Calculated properties

At the LDA level, K₂Li₂SeTe (space group P4mm) (remark: doubtful) shows a hole mass (harmonic mean over directions) of 0.798 m_e. According to r2SCAN, RbNa2(CO3)2 (space group C2/m) has a formation energy of -1.67 eV/atom. At the r2SCAN level, the Sr-Rh-Cd compound SrRhCd₂ (space group Cmcm) shows an interband ε2 (0.5 eV) of 61, an interband ε2 (0.75 eV) of 46, an interband ε2 (1 eV) of 27, an interband ε2 (1.25 eV) of 26, an interband ε2 (1.5 eV) of 23 and an interband ε2 (2 eV) of 14. At the r2SCAN with independent particles and HSE06's gap, at long wavelengths level, bismuth niobium oxide (BiNbO₄) (space group C2/c) (gap: HSE06, wavelength: 450, thickness: 500) shows a long-wave refractive index by independent particles of 2.41 and a long-wave birefringence by independent particles of 0.152. According to r2SCAN, the Gd-Pd-Tl compound GdPdTl (space group P6̄2m) (remark: metallic, and in good metals electrons carry most of the heat) has a bulk over shear modulus of 2.95, a longitudinal sound speed of 3.37 km/s, a transverse sound speed of 1.63 km/s, a mean sound speed of 1.83 km/s, a Debye temperature of 193 K and a minimum lattice thermal conductivity of 0.46 W/(m K). According to r2SCAN, the Zr-Ti-In compound ZrTi₃In₃ (space group P6₃/m) has an electrons per atom (filled shells, In 5p) of 2.3 and a band centre from the Fermi level (filled shells, In 5p) of -2.88 eV. At the r2SCAN level, InCr4S8 (space group F-43m) shows a states at the Fermi level per eV per atom of its element (In 5s) of 0.002, a states at the Fermi level per eV per atom of its element (In 5p) of 0.010, a states at the Fermi level per eV per atom of its element (Cr 3d) of 0.93 and a states at the Fermi level per eV per atom of its element (S 3p) of 0.73. At the r2SCAN level, the Au-Zn-Sn compound Au₂Zn₂Sn (space group P4/mbm) shows a states at Fermi level with spin-orbit coupling of 0.34 per eV per atom. According to r2SCAN+rVV10, Ge₉Te₇₁S₂₀ glass (remark: a learned potential made the glass; the alloy has partly unmixed) has a harmonic heat capacity (500 K) of 0.237 J/(g K) and a harmonic heat capacity (600 K) of 0.238 J/(g K). At the r2SCAN level, ScRuSn (space group P4/nmm) shows an interband ε2 (0.5 eV) of 27, an interband ε2 (0.75 eV) of 13, an interband ε2 (1 eV) of 15, an interband ε2 (1.25 eV) of 17, an interband ε2 (1.5 eV) of 16 and an interband ε2 (2 eV) of 14. According to r2SCAN, scandium iridium hydride (ScIrH₃) (space group Cmcm) has a unscreened plasma energy of free electrons of 4.16 eV, a least unscreened plasma energy over polarisations of 1.01 eV, a lowest plasmon of 9.29 eV, a sunlight absorbed by an opaque piece of 55 %, a daylight through a 10 nm film of 49 % and a width of hyperbolic range of 1.46 eV. At the PBEsol level, Sc4In2YN7 (space group R3m) shows a lowest optical phonon at the zone centre (negative if imaginary) of 67.21 cm⁻¹, a mean electronic relative permittivity of 9.858, a mean lattice thermal conductivity at 300 K of 9.774 W/(m K), a lattice thermal conductivity across the c axis at 300 K of 11.15 W/(m K), a lattice thermal conductivity along the c axis at 300 K of 7.021 W/(m K) and a mean lattice thermal conductivity at 300 K with a single isotope of each element of 9.780 W/(m K). According to r2SCAN, Sr4Hf3O10 (space group Cmce) has a formation energy of -3.56 eV/atom. At the r2SCAN+rVV10 level, monolayer TiS3 on NbC(100) (remark: the sheet didn't stay whole) shows a unrelaxed work of separation of 0.861 J/m², a spacing of 2.948 Å, a work function of the contact of 3.713 eV and a change of vacuum level on adding the sheet of 1.164 eV. At the DD-RSH-CAM level, an interstitial hydrogen atom in cubic Zn₂Ti₃O₈ (remark: further charges may be stable) shows a transition level above valence band (+1/0) of 4.28 eV. At the r2SCAN with HSE06 band edges level, an oxygen monovacancy in magnesium hafnium oxide (Mg₂HfO₄) (space group C2/m) (4i site at (0.16, 0, 0.32)) (remark: further charges may be stable) shows a transition level above valence band (+2/+1) of 3.09 eV, a transition level below conduction band (+2/+1) of 2.40 eV, a transition level above valence band (+1/0) of 3.95 eV and a transition level below conduction band (+1/0) of 1.54 eV.